{"formula": "Sr6In2NF", "sg": "Fm-3m", "xc": "r2SCAN+rVV10", "energy above hull [meV/atom]": 0.0, "cohesive energy [eV/atom]": 3.41, "states at Fermi level [per eV per atom]": 0.34, "unenhanced Sommerfeld coefficient [mJ/(mol K²)]": 8.0, "density [g/cm³]": 4.50}
{"formula": "glassy (SiO2)0.758(Bi2O3)0.242", "xc": "r2SCAN+rVV10", "remark": "a learned potential made the glass", "vibrational entropy at 300 K [k_B per atom]": 2.36, "zero-point energy [meV/atom]": 85.1}
{"formula": "CaNi9Zn2", "sg": "P4/mbm", "xc": "r2SCAN", "energy above hull [meV/atom]": 6, "cohesive energy [eV/atom]": 4.03, "states at Fermi level [per eV per atom]": 0.60, "unenhanced Sommerfeld coefficient [mJ/(mol K²)]": 16.8, "density [g/cm³]": 7.74}
{"formula": "Zr5Ge2Sb", "sg": "I4/mcm", "xc": "r2SCAN", "energy above hull [meV/atom]": 0.0, "cohesive energy [eV/atom]": 5.71, "states at Fermi level [per eV per atom]": 0.81, "unenhanced Sommerfeld coefficient [mJ/(mol K²)]": 15.36, "density [g/cm³]": 7.28, "formation energy with spin-orbit coupling [eV/atom]": -0.862}
{"formula": "CaMgTe2", "sg": "R-3m", "xc": "r2SCAN+rVV10", "isochoric heat capacity (50 K) [J/(mol K)]": 41.2, "isochoric heat capacity (100 K) [J/(mol K)]": 74.4, "isochoric heat capacity (200 K) [J/(mol K)]": 92.0, "isochoric heat capacity (298 K) [J/(mol K)]": 96.0, "isochoric heat capacity (600 K) [J/(mol K)]": 98.8, "isochoric heat capacity (1000 K) [J/(mol K)]": 99.6}
{"formula": "Pd2AsTe", "sg": "P2_1/c", "xc": "r2SCAN, harmonic", "vibrational entropy at 298 K by r2SCAN [J/(mol K)]": 170.0, "highest phonon at Γ without the LO shift by r2SCAN [cm⁻¹]": 195, "most imaginary phonon (negative, or 0 if there is none) by r2SCAN [cm⁻¹]": 0, "lowest optical phonon at Γ (negative if imaginary) by r2SCAN [cm⁻¹]": 44, "mean phonon frequency by r2SCAN [cm⁻¹]": 115, "zero-point energy by r2SCAN [meV per atom]": 21.5}
{"formula": "Sc3CuAl3Ge2", "sg": "P-62m", "xc": "r2SCAN", "energy above hull [meV/atom]": 0.0, "cohesive energy [eV/atom]": 4.52, "states at Fermi level [per eV per atom]": 0.43, "unenhanced Sommerfeld coefficient [mJ/(mol K²)]": 9.00, "density [g/cm³]": 4.56}
{"formula": "MoCuAl2", "sg": "P4/mmm", "xc": "PBEsol+DMFT", "electronic heat capacity coefficient γ [mJ/(mol K²)]": 8.472}